r2SCAN predicts that trigonal Sn₃La₉N₂ (P3̄m1) has a unit cell volume (Z = 1) of 400.0 Å³.
r2SCAN gives orthorhombic TiY₂O₅ (Pnma) a unit cell volume of 428.5 Å³ and a number of formula units Z of 4.
MACE-MPA-0 (machine-learned potential) gives tetragonal Ag₄Pt₅Rh (P4/mmm) a unit cell volume of 162.3 Å³ and a number of atoms in the cell of 10.
vdW-DF-cx gives trigonal Ga₃As₂Se (P3̄m1) a unit cell volume (6 atoms) of 119.2 Å³.
r2SCAN+U gives HTB-FeF3 (Cmcm) a unit cell volume of 713.3 Å³, a number of formula units Z of 12 and a volume per atom of 14.86 Å³.
PET-OMAD-S (machine-learned potential) gives cubic BeTe (beryllium telluride) (F4̄3m) a unit cell volume (8 atoms) of 177.1 Å³.
HSE06 gives orthorhombic MgAgLa₂ (Amm2) a unit cell volume (8 atoms) of 239.4 Å³.
MACE-MPA-0 (machine-learned potential) predicts that cubic ZnPd₂Mg (Fm3̄m) has a unit cell volume (16 atoms) of 242.7 Å³ and a volume per atom of 15.17 Å³.
r2SCAN gives tetragonal Ga₂ZnRh₄Sc (P4/mmm) a unit cell volume of 112.2 Å³ and a number of atoms in the cell of 8.
r2SCAN gives monoclinic VNiO₄ (P2/c) a unit cell volume of 111.0 Å³, a number of atoms in the cell of 12 and a volume per atom of 9.252 Å³.
optPBE-vdW predicts that tetragonal InLiRu₄Nb₂ (P4/mmm) has a unit cell volume of 123.6 Å³ and a number of formula units Z of 1.
r2SCAN gives orthorhombic GaMg₁₄Si (Amm2) a unit cell volume (Z = 2) of 683.2 Å³.
r2SCAN+rVV10 predicts that monoclinic Be₂MgTe₃ (Cc) has a unit cell volume of 617.3 Å³, a number of atoms in the cell of 24 and a volume per atom of 25.72 Å³.
r2SCAN gives monoclinic Sn₂CuCa₈ (C2/m) a unit cell volume (22 atoms) of 698.1 Å³.
PBEsol gives rhombohedral TiCaSb₂ (R3m) a unit cell volume (hexagonal axes, Z = 3) of 306.5 Å³.
HSE06 gives tetragonal BiIn₂Ni₄Ti₄Sb (I4̄) a unit cell volume of 414.4 Å³ and a number of atoms in the cell of 24.
r2SCAN+rVV10 predicts that orthorhombic Au₂AgCsS₂ (Cmcm) has a unit cell volume of 691.2 Å³ and a number of formula units Z of 4.
r2SCAN gives hexagonal TiScC₂ (P6₃/mmc) a unit cell volume of 90.88 Å³ and a number of formula units Z of 2.
r2SCAN predicts that orthorhombic Zn₃CdMgO₅ (Imm2) has a unit cell volume of 251.8 Å³ and a number of atoms in the cell of 20.
r2SCAN gives rhombohedral Hg₅SeTe₄ (R3m) a unit cell volume (hexagonal axes, 30 atoms) of 1029 Å³ and a volume per atom of 34.30 Å³.
EAM (force field) gives hcp titanium a unit cell volume (2 atoms) of 35.74 Å³ and a volume per atom of 17.87 Å³.
PBE+U predicts that monoclinic CrAlNaF₆ (Pc) has a unit cell volume (18 atoms) of 223.9 Å³ and a volume per atom of 12.44 Å³.
r2SCAN predicts that orthorhombic NiRu₃MoSi₇ (Pmm2) has a unit cell volume (12 atoms) of 177.2 Å³.
HSE06 predicts that orthorhombic InAl₃AsBi₃ (Amm2) has a unit cell volume (16 atoms) of 493.2 Å³.
PET-OMAD-S (machine-learned potential) gives trigonal GaMoHfC (P3̄m1) a unit cell volume of 115.0 Å³, a number of atoms in the cell of 8 and a volume per atom of 14.38 Å³.
r2SCAN+rVV10 gives hexagonal IrRu₅ (P6̄2m) a unit cell volume (Z = 1) of 80.94 Å³.
PBEsol gives LiCdP (P63mc) a unit cell volume (Z = 2) of 108.6 Å³.
HSEsol gives Co3Pd (Pmmn) a unit cell volume (8 atoms) of 99.75 Å³.
r2SCAN-L predicts that orthorhombic AlWO₄ (Cmmm) has a unit cell volume of 119.8 Å³ and a number of formula units Z of 2.
PET-MAD-S 1.6 (machine-learned potential) gives orthorhombic PdCu₃Ta₆ (Amm2) a unit cell volume of 316.8 Å³ and a number of atoms in the cell of 20.
r2SCAN+U predicts that VO2 (I4/m) has a unit cell volume of 272.2 Å³, a number of atoms in the cell of 24 and a volume per atom of 11.34 Å³.
MACE-MPA-0 (machine-learned potential) predicts that tetragonal GaCo₄Mn₃ (P4/mmm) has a unit cell volume (8 atoms) of 95.18 Å³.